| Compound | Symmetry | Case | Theory | Remark | Result | expt. |
|---|---|---|---|---|---|---|
| SrRh2 (100) surface | #227 | - | r²SCAN | - | work function 3.17 eV | - |
| Pb3O2I2 | #62 | - | r2SCAN+rVV10 | - | distance to the convex hull 0.0 meV atom⁻¹; cohesive energy (E_coh) 3.66 eV per atom; calculated density 7.57 g/cm^3; formation energy with SOC -0.990 eV per atom | - |
| HfNb2Al4 | #139 | - | r²SCAN | - | C11 246 GPa; C12 102 GPa; C13 80.0 GPa; C33 240 GPa; C44 91.6 GPa; C66 133 GPa | - |
| Pt2In3 | #164 | - | r²SCAN | without LO-TO splitting | highest optical phonon frequency at Γ 177 cm-1 | - |
| Al2VO(BO3)2 | #155 | - | r2SCAN+U and HSE06 | - | electronic dielectric constant 2.57; ε_ionic 2.45; optical index n 1.60; birefringence 0.105; sub-bandgap reflectance 0.054; clamped-ion polarisability 11.8 Å³ per formula unit | - |
| ZnInTe | #25 | - | r2SCAN+rVV10 | - | atomic volume 28.2 A^3/atom | - |
| Hf3V8Mo | #156 | - | r²SCAN | - | C11 190 GPa; C12 170 GPa; C13 150 GPa; C33 212 GPa; C44 4.3 GPa; C14 -2.2 GPa | - |
| ScAlTeO6 | #163 | - | HSE | - | theoretical VBM–CBM gap 5.29 eV | - |
| MgFeSnF6 | C2 | - | r2SCAN+U | - | valence band edge splitting ΔEv between spin channels 0.90 eV; energy separation between the spin-up and spin-down conduction band minima 0.10 eV | - |
| KTaP2O6(P2O7) | #19 | self-trapped electron polaron | r²SCAN | - | self-trapping energy 0.95 eV; depth of the level below the bottom of the conduction band 1.98 eV; energy cost of the lattice distortion 1.03 eV; activation energy for hopping 0.33 eV | - |
| Ba3Sr4(BO3)3F5 | #186 | - | r²SCAN | - | incompressibility 75 GPa | - |
| AuScSnS3 | Pnma | - | r²SCAN | - | electron occupation of the 3p subshell per sulfur atom 4.7; VBM-referenced center of mass of the occupied S 3p partial DOS -3.32 eV | - |
| tetragonal Bi2O2Te(112)/hexagonal InGaO3(0001) interface | - | - | r2SCAN+rVV10 with HSE06 band edges | - | valence band offset Ev(Bi2O2Te) − Ev(InGaO3) 3.61 eV | - |
| a-O71.43Nb28.57 | - | interstitial silver, averaged over sites | r²SCAN | the same calculation in HSE06 failed its lab check; a learned potential made the glass; only 2 of 6 sites gave a value | (0/1-) level relative to the valence band maximum 3.20 eV; (1+/1-) level relative to the valence band maximum 3.19 eV | - |
| LaMg4Pt | #51 | - | r²SCAN | - | ΔEf -0.49 eV per atom | - |
| Zn2MnTa2O8 (010) surface | #15 | 2 O termination above Zn2MnO2 (out of Zn2MnTa2O2), 2 Ta (out of Zn2MnTa2O2) and 4 O | r2SCAN+U | - | shift of the outer O atoms toward the vacuum, relative to the slab midplane -0.04 angstrom | - |
| CoPtO3 | #148 | - | r²SCAN | - | atomic volume 10.7 A^3/atom | - |
| Hf2TiPt | #123 | - | r²SCAN | - | DOS at EF with SOC 0.56 per eV per atom; binding energy per atom relative to free atoms (SOC included) 6.05 eV per atom | - |
| YSc3Ni4 | #166 | - | r²SCAN | - | atomic volume 16.6 A^3/atom | - |
| HgZnS2 | P-4m2 | - | r²SCAN | - | principal EFG component Vzz at the Zn site 1.77 ×10²¹ V/m²; zinc electric field gradient (EFG) asymmetry parameter 0.00; magnitude of the Zn quadrupole coupling constant 5.22 MHz; Zn NQR frequency ν_NQR (highest line) 1.56 MHz; principal EFG component Vzz at the S site -1.16 ×10²¹ V/m²; sulfur electric field gradient (EFG) asymmetry parameter 0.60 | - |
| HgZnSeS | #160 | phosphorus replacing sulfur | the study of a defect (r2SCAN+rVV10, against HSE06's band edges) | - | mid-gap defect formation energy in the most favourable chemical-potential limit 0.83 eV | - |
| Ru3Rh6Pt2 | #2 | - | r²SCAN | - | partial DOS of Ru 4d states at EF per eV and Ru atom 1.11; partial DOS of Rh 4d states at EF per eV and Rh atom 1.04; partial DOS of Pt 5d states at EF per eV and Pt atom 0.68 | - |
| 1T-TaSe2 | #164 | - | HSE06+D3(BJ) | - | theoretical VBM–CBM gap 0.00 eV | TaSe2 (2H, P63/mmc): band gap = 0 eV (a metal, no gap) |
| Gd3TaO7 | #63 | - | r²SCAN | - | ΔEf -3.62 eV per atom | - |